| Compound | Symmetry | Method | Result |
|---|---|---|---|
| InScLi2I6 | Fm-3m | PBE | cell volume V (40 atoms) 1858 Å³ |
| TaCuRb2Se4 | Fddd | r2SCAN+rVV10 | cell volume V 1937 Å³; number of atoms in the cell 64; volume per atom 30.27 Å³ |